CoLi2Si3 (#194), spin-orbit: if heavy by r2SCAN with the coupling to phonons -> Sommerfeld constant from r2SCAN with any spin-orbit coupling correction included 5.34 mJ/(mol K²)
CsRhIrSb2 (I-4m2) by r2SCAN+rVV10 -> DOS(E_F) 0.28 per eV per atom
B4 ZnO, Va_O-Va_O pair by DFT-r2SCAN (remark: v_O–v_O(+4) may not be converged) -> metastable (4+/3+) CTL above the VBM 0.14 eV
As8Se3 (#166) by r2SCAN+rVV10 -> bulk elastic modulus 40 GPa
PdLiKF6 (#149) by DFT-HSE06 -> calculated band gap E_g 4.62 eV
In3Ga5Se5S3 (P3m1), -1.5% biaxial strain in the (0001) plane by rev-vdW-DF2 -> m_h* (harmonic average over directions) 0.272 mₑ, ΔE vs. the undeformed cell 3.868 meV per atom, mean biaxial stress (tension positive) -1.568 GPa
SnSrSi3O9 (#188), Va_Sr by DD-RSH-CAM -> (−/2−) CTL above the VBM 3.11 eV, (−/2−) CTL below the CBM 5.20 eV
cementite (Fe3C) (#62) by rVV10 -> ΔH_f 0.12 eV per atom [observed: formation enthalpy = 25.1 kJ/mol, or 0.065 eV/atom (298 K)]
Nb2HfC2 (#71), H_i by DFT-r2SCAN -> E_bind (single H interstitial) 0.56 eV, volume occupied by a single inserted H atom -0.7 Å3, change in total magnetic moment of the cell on adding one H atom 0.00 Bohr magnetons
CoLa2CaO6 (#2) by r2SCAN+U -> C24 22.1 GPa, C25 13.2 GPa, C26 -17.4 GPa, C34 -21.8 GPa, C35 -13.9 GPa, C36 -0.9 GPa
BaIn4Se7 (Pmn21), temperature: 300 by DFT-HSE06 -> phonon thermal conductivity in the direction of highest conductivity at 300 K from HSE06 Boltzmann transport calculations 0.75 W/m-K, isotopically pure mean κ_L at 300 K (HSE06, BTE) 0.56 W/m-K, HSE06-BTE ratio of four-phonon to total scattering for heat-conducting modes at T = 300 K 17.9 %, Λ at κ_cum/κ_L = 0.5 (HSE06 phonon BTE, 300 K) 17.7 nm, κ_L along a at 300 K (HSE06, BTE) 0.39 W/m-K, lattice thermal conductivity along the b axis at 300 K from the Boltzmann transport equation with HSE06 0.75 W/m-K
(100) AlLaBa2Te5 surface (#36), AlLaBa2Te5 termination above AlLaBa2Te5, from the bulk band edges by r2SCAN+rVV10 -> valence band maximum below the vacuum level 4.74 eV